DFT results

formula  space group  functional  remark  result
YSiTe3  P-31m  HSE06+SOC  -  a-axis electrical conductivity per relaxation time σ/τ of the undoped material at 600 K 7.6e-05 ×10¹⁸ per Ω m s; a-axis electrical conductivity per relaxation time σ/τ of the undoped material at 900 K 0.0071 ×10¹⁸ per Ω m s; undoped electrical conductivity over relaxation time along the c axis at 600 K 2.7e-05 ×10¹⁸ per Ω m s; undoped electrical conductivity over relaxation time along the c axis at 900 K 0.0025 ×10¹⁸ per Ω m s
Ca3InP3  Pnma  HSE06+SOC  -  a-axis electrical conductivity per relaxation time σ/τ of the undoped material at 900 K 0.00012 ×10¹⁸ per Ω m s; intrinsic σ/τ along b at 900 K 0.00042 ×10¹⁸ per Ω m s; undoped electrical conductivity over relaxation time along the c axis at 900 K 6.7e-05 ×10¹⁸ per Ω m s
Zr2Pd2InBi  I-42d  HSE06+SOC  -  a-axis electrical conductivity per relaxation time σ/τ of the undoped material at 300 K 6.6e-05 ×10¹⁸ per Ω m s; a-axis electrical conductivity per relaxation time σ/τ of the undoped material at 600 K 0.046 ×10¹⁸ per Ω m s; a-axis electrical conductivity per relaxation time σ/τ of the undoped material at 900 K 0.52 ×10¹⁸ per Ω m s; undoped electrical conductivity over relaxation time along the c axis at 300 K 5.8e-05 ×10¹⁸ per Ω m s; undoped electrical conductivity over relaxation time along the c axis at 600 K 0.043 ×10¹⁸ per Ω m s; undoped electrical conductivity over relaxation time along the c axis at 900 K 0.48 ×10¹⁸ per Ω m s
KSnAs  P63mc  r²SCAN+SOC  The undoped crystal's own electrons and holes change the coefficient by 10 μV/K or more up to 10¹⁸ per cm³ at 900 K, and the second set's often at heavier doping and lower temperature too. Those values hang on the gap, and on giving electrons and holes the same relaxation time. r2SCAN usually makes a gap too narrow. HSE06 gives these bands a gap of 0.87 eV  a-axis electrical conductivity per relaxation time σ/τ of the undoped material at 600 K 0.0035 ×10¹⁸ per Ω m s; a-axis electrical conductivity per relaxation time σ/τ of the undoped material at 900 K 0.070 ×10¹⁸ per Ω m s; undoped electrical conductivity over relaxation time along the c axis at 600 K 0.0043 ×10¹⁸ per Ω m s; undoped electrical conductivity over relaxation time along the c axis at 900 K 0.090 ×10¹⁸ per Ω m s
ordered HfSe0.5S1.5  P-3m1  HSE06+SOC  -  a-axis electrical conductivity per relaxation time σ/τ of the undoped material at 900 K 0.0014 ×10¹⁸ per Ω m s; undoped electrical conductivity over relaxation time along the c axis at 900 K 0.00083 ×10¹⁸ per Ω m s